r²SCAN predicts that tetragonal TiAg2Al intermetallic (space group P4mm) has a unit cell volume (Z = 1) of 66.18 Å³ and a volume per atom of 16.55 Å³.

GGA-PBEsol gives monoclinic Cd3HgSTe2Se (space group Cm) a unit-cell volume of 483.4 Å³ and a number of atoms in the cell of 16.

GGA-PBEsol predicts that hexagonal Mg6AuBi2 intermetallic (space group P-62m) has a volume of the unit cell (Z = 1) of 208.3 Å³.

GGA-PBEsol predicts that tetragonal NbW3 intermetallic (space group P4/mmm) has a unit cell volume of 64.24 Å³ and a number of formula units Z of 1.

r2SCAN+rVV10 gives NiMn2GeO6 (space group R3) a unit cell volume (hexagonal axes, 30 atoms) of 291.3 Å³.

HSE06 predicts that hexagonal niobium molybdenum carbide (NbMoC2) (space group P-6m2) has a unit cell volume of 42.84 Å³ and a number of atoms in the cell of 4.

MACE-MPA-0 (machine-learned potential) predicts that cubic barium calcium tin oxide (BaCaSn2O6) (space group Fm-3m) has a unit cell volume of 562.9 Å³, a number of formula units Z of 4 and a volume per atom of 14.07 Å³.

r²SCAN predicts that Mn5S6 (space group C2/m) has a cell volume (22 atoms) of 398.6 Å³ and a volume per atom of 18.12 Å³.

r²SCAN gives cubic tin zinc sulfide (Sn3ZnS4) (space group Pm-3m) a conventional cell volume of 179.3 Å³, a number of formula units Z of 1 and a volume per atom of 22.41 Å³.

HISS predicts that Ba3Ag2P4 (space group C2/m) has a cell volume V of 452.0 Å³ and a number of atoms in the cell of 18.

r²SCAN gives In4ZrTe4 (space group P-1) a volume of the conventional unit cell (Z = 1) of 294.7 Å³.

GGA-PBEsol gives tetragonal BaTeS2 (space group P-42_1m) a volume of the unit cell (8 atoms) of 204.0 Å³.

HSE06 gives hexagonal palladium bismuth telluride (Pd2BiTe) (space group P-6m2) a unit cell volume of 87.60 Å³, a number of atoms in the cell of 4 and a volume per atom of 21.90 Å³.

HSEsol predicts that Mg2AgAu4 (space group I4/mmm) has a cell volume V of 256.7 Å³, a number of atoms in the cell of 14 and a volume per atom of 18.34 Å³.

LDA predicts that CuCd2ScTe4 (space group I-42m) has a volume of the conventional unit cell (16 atoms) of 492.3 Å³.

GGA-PBE predicts that fergusonite yttrium tantalate (space group C2/c) has a volume of the unit cell (Z = 4) of 301.2 Å³.

PBE+D4 predicts that trigonal Zn5HgSe2Te4 (space group P3m1) has a unit-cell volume (12 atoms) of 331.3 Å³.

r²SCAN predicts that orthorhombic strontium zinc oxide (Sr4ZnO5) (space group Cmcm) has a cell volume of 660.0 Å³ and a number of formula units Z of 4.

LDA predicts that cubic nickel (space group Fm-3m) has a cell volume of 39.94 Å³, a number of atoms in the cell of 4 and a volume per atom of 9.984 Å³.

SCAN predicts that monoclinic zirconium tantalum titanium silicide (ZrTaTiSi6) (space group P2) has a cell volume (9 atoms) of 134.3 Å³.

LDA predicts that cubic barium cadmium oxide (BaCd3O4) (space group Pm-3m) has a unit cell volume of 117.5 Å³ and a number of atoms in the cell of 8.

r²SCAN predicts that InGaTe2 (space group I222) has a cell volume V (16 atoms) of 495.9 Å³ and a volume per atom of 30.99 Å³.

r²SCAN gives TiZrCN (space group P4mm) a volume of the unit cell of 90.77 Å³ and a number of atoms in the cell of 8.

r²SCAN gives hexagonal YIrPb intermetallic (space group P-62m) a cell volume of 197.7 Å³ and a number of atoms in the cell of 9.